Simulation summary

r²SCAN gives Zr63Ru (Im-3m) a cell volume (Z = 2) of 2949 Å³.

PBE+D3(BJ) gives rock salt MgSe (Fm3̄m, No. 225) a cell volume of 159.3 Å³, a number of atoms in the cell of 8 and a volume per atom of 19.92 Å³.

PET-OMat-S (machine-learned potential) gives SbSe (P6₃/mmc, No. 194) a cell volume of 103.5 Å³ and a number of formula units Z of 2.

PET-OMat-S (machine-learned potential) gives ordered In₀.₇₅Ga₀.₂₅P (Amm2, No. 38) a cell volume of 400.3 Å³ and a number of atoms in the cell of 16.

r2SCAN+rVV10 predicts that the tantalum iron zinc silicide Ta₂Fe₄ZnSi (P4/mmm, No. 123) has a cell volume of 97.28 Å³ and a number of atoms in the cell of 8.

r²SCAN gives the barium molybdenum oxide Ba₃MoO₆ (P2₁/c, No. 14) a cell volume of 337.8 Å³, a number of formula units Z of 2 and a volume per atom of 16.89 Å³.

r²SCAN gives Lu3SnB (Pm-3m) a cell volume of 114.5 Å³ and a number of formula units Z of 1.

PBE+D3(BJ) predicts that TaReSe₃Te (P3m1, No. 156) has a cell volume of 129.8 Å³ and a number of formula units Z of 1.

WC predicts that RbSnTe₂F (P2₁/m, No. 11) has a cell volume (10 atoms) of 306.3 Å³.

r2SCAN+D3(BJ) gives the scandium aluminum gallium nitride Sc₃Al₂GaN₆ (P3m1, No. 156) a cell volume (12 atoms) of 148.7 Å³.

HSEsol gives the rubidium palladium bromide Rb₂PdBr₅ (P4/mmm, No. 123) a cell volume (Z = 1) of 274.8 Å³ and a volume per atom of 34.35 Å³.

SevenNet-l3i5+D3(BJ) (machine-learned potential) predicts that MoTe4Br (P-1) has a cell volume (Z = 2) of 349.5 Å³ and a volume per atom of 29.12 Å³.

PET-MAD-S 1.6 (machine-learned potential) gives RbKPb2As2 (P3m1) a cell volume of 205.0 Å³ and a number of atoms in the cell of 6.

PET-OMAD-S (machine-learned potential) predicts that Ir₂SbAsSe₂ (P2₁, No. 4) has a cell volume (12 atoms) of 223.5 Å³.

r2SCAN+U predicts that the vanadium rhenium chloride VReCl₆ (P3̄1m, No. 162) has a cell volume of 220.3 Å³ and a number of atoms in the cell of 8.

MACE-MPA-0 (a learned potential that was trained on PBE), at its own relaxed structure and not DFT's predicts that AlB2-type LuB₂ (P6/mmm, No. 191) has a cell volume of 33.45 Å³ and a number of atoms in the cell of 3.

HSE06 gives B7As3Sb4 (R3) a cell volume (hexagonal axes) of 668.8 Å³, a number of formula units Z of 3 and a volume per atom of 15.92 Å³.

r²SCAN gives the lanthanum vanadium antimonide LaVSb₃ (Pbcm, No. 57) a cell volume of 525.2 Å³ and a number of atoms in the cell of 20.

PBEsol predicts that ScPd4ZnInGa (Immm) has a cell volume (32 atoms) of 497.4 Å³.

r2SCAN+rVV10 predicts that the lithium neodymium selenide LiNd₅Se₈ (I4̄, No. 82) has a cell volume of 696.4 Å³, a number of atoms in the cell of 28 and a volume per atom of 24.87 Å³.

r²SCAN predicts that FeNi2Cu (P4/mmm) has a cell volume of 44.52 Å³ and a number of formula units Z of 1.

SevenNet-l3i5 (machine-learned potential) gives the zirconium tantalum silicide ZrTa₃Si₈ (Cm, No. 8) a cell volume (24 atoms) of 371.0 Å³.

PET-OMAD-S+D3(BJ) (machine-learned potential) gives YAlCl6 (C2) a cell volume of 393.1 Å³ and a number of atoms in the cell of 16.

optB86b-vdW predicts that B2 TiRu (Pm3̄m, No. 221) has a cell volume of 28.69 Å³ and a number of atoms in the cell of 2.